Calculated properties

Pt$_5$InP (#123); DFT-r2SCAN; mean Bader charge (Pt) -0.30 e; mean Bader charge (In) 1.17 e; mean Bader charge (P) 0.33 e
Sc$_5$Zr$_3$N$_8$ (#166); DFT-r2SCAN; mean Bader charge (Sc) 1.81 e; mean Bader charge (Zr) 2.13 e; mean Bader charge (N) -1.93 e
NiGeP$_3$ (#9); DFT-r2SCAN; mean Bader charge (Ni) 0.08 e; mean Bader charge (Ge) 0.43 e; mean Bader charge (P) -0.17 e
Ba$_2$TiO$_3$F (#129); r²SCAN+U; mean Bader charge (Ba) 1.55 e; mean Bader charge (Ti) 2.00 e; mean Bader charge (O) -1.41 e; mean Bader charge (F) -0.88 e
B33 TiNi (Cmcm); DFT-r2SCAN; mean Bader charge (Ti) 1.35 e; mean Bader charge (Ni) -1.35 e
Ba$_4$Au$_3$Ga (#25); DFT-r2SCAN; mean Bader charge (Ba) 1.16 e; mean Bader charge (Au) -1.27 e; mean Bader charge (Ga) -0.84 e
C$_7$H$_9$LiO$_9$S (#2); r²SCAN+rVV10; mean Bader charge (Li) 0.91 e; mean Bader charge (H) 0.52 e; mean Bader charge (C) 0.39 e; mean Bader charge (O) -1.30 e; mean Bader charge (S) 3.41 e
Zr$_3$Ni$_2$Ru (#123); DFT-r2SCAN; mean Bader charge (Zr) 1.43 e; mean Bader charge (Ni) -1.35 e; mean Bader charge (Ru) -1.57 e
Ag2VF8 (C2/m); r²SCAN+rVV10; mean Bader charge (Ag) 1.12 e; mean Bader charge (V) 2.61 e; mean Bader charge (F) -0.61 e
Ti3IrC (Imma); DFT-r2SCAN; mean Bader charge (Ti) 1.54 e; mean Bader charge (Ir) -2.50 e; mean Bader charge (C) -2.12 e
Cs$_5$Au$_4$Br (#71); DFT-r2SCAN; mean Bader charge (Cs) 0.80 e; mean Bader charge (Au) -0.79 e; mean Bader charge (Br) -0.84 e
BaB$_2$S$_6$ (#64); DFT-r2SCAN; mean Bader charge (Ba) 1.56 e; mean Bader charge (B) 1.65 e; mean Bader charge (S) -0.81 e
hcp argon; r²SCAN+rVV10; mean Bader charge (Ar) 0.00 e
LaPdPtSi (P4/nmm); DFT-r2SCAN; mean Bader charge (La) 1.64 e; mean Bader charge (Pd) -0.81 e; mean Bader charge (Pt) -1.38 e; mean Bader charge (Si) 0.56 e
La3TiAl8 (R3m); DFT-r2SCAN; mean Bader charge (La) 1.06 e; mean Bader charge (Ti) 0.90 e; mean Bader charge (Al) -0.51 e
Ba$_7$RhAu$_3$ (#8); DFT-r2SCAN; mean Bader charge (Ba) 0.95 e; mean Bader charge (Rh) -1.92 e; mean Bader charge (Au) -1.58 e
NaLiF$_2$ (#166); DFT-r2SCAN; mean Bader charge (Na) 0.88 e; mean Bader charge (Li) 0.92 e; mean Bader charge (F) -0.90 e
Ca8Al2Ge (Immm); DFT-r2SCAN; mean Bader charge (Ca) 1.16 e; mean Bader charge (Al) -3.16 e; mean Bader charge (Ge) -3.00 e
Zr9VO20 (P1); r²SCAN+U; mean Bader charge (Zr) 2.68 e; mean Bader charge (V) 2.23 e; mean Bader charge (O) -1.32 e
Ca3CuIrO6 (C2/c); DFT-r2SCAN; mean Bader charge (Ca) 1.59 e; mean Bader charge (Cu) 1.03 e; mean Bader charge (Ir) 1.65 e; mean Bader charge (O) -1.24 e
Y$_4$GaTe$_2$S (#10); r²SCAN+rVV10; mean Bader charge (Y) 1.68 e; mean Bader charge (Ga) -2.17 e; mean Bader charge (Te) -1.44 e; mean Bader charge (S) -1.65 e
FeCoAlGe (F-43m); DFT-r2SCAN; mean Bader charge (Fe) -0.83 e; mean Bader charge (Co) -1.01 e; mean Bader charge (Al) 2.06 e; mean Bader charge (Ge) -0.23 e
Tm5Ir3 (P63/mcm); DFT-r2SCAN; mean Bader charge (Tm) 1.43 e; mean Bader charge (Ir) -2.39 e
C$_6$H$_8$CaN$_2$O$_8$S$_2$ (#2); r²SCAN+rVV10; mean Bader charge (Ca) 1.68 e; mean Bader charge (C) 0.87 e; mean Bader charge (O) -1.27 e; mean Bader charge (N) -1.26 e; mean Bader charge (H) 0.63 e; mean Bader charge (S) 0.38 e
Bi$_{17}$W$_3$O$_{33}$ (#1); r²SCAN+U; mean Bader charge (Bi) 1.86 e; mean Bader charge (W) 3.01 e; mean Bader charge (O) -1.23 e
Sc$_4$Cr$_2$Ga$_3$C$_3$ (#15); DFT-r2SCAN; mean Bader charge (Sc) 1.60 e; mean Bader charge (Cr) 0.96 e; mean Bader charge (Ga) -0.91 e; mean Bader charge (C) -1.87 e
Ti$_2$CuZn$_6$ (#65); DFT-r2SCAN; mean Bader charge (Ti) 1.29 e; mean Bader charge (Cu) -0.47 e; mean Bader charge (Zn) -0.35 e
Ti$_2$Fe$_3$Ge$_2$ (#160); DFT-r2SCAN; mean Bader charge (Ti) 1.32 e; mean Bader charge (Fe) -0.49 e; mean Bader charge (Ge) -0.59 e
SrRh2Cu3 (Cmcm); DFT-r2SCAN; mean Bader charge (Sr) 1.41 e; mean Bader charge (Rh) -0.58 e; mean Bader charge (Cu) -0.08 e
Hf6PdSe2 (P-62m); DFT-r2SCAN; mean Bader charge (Hf) 0.90 e; mean Bader charge (Pd) -2.09 e; mean Bader charge (Se) -1.65 e
MgHf4Rh5 (P4/mmm); DFT-r2SCAN; mean Bader charge (Mg) 1.57 e; mean Bader charge (Hf) 1.64 e; mean Bader charge (Rh) -1.62 e
C4H12AgCsN2O8S4 (C2/c); r²SCAN+rVV10; mean Bader charge (S) 3.14 e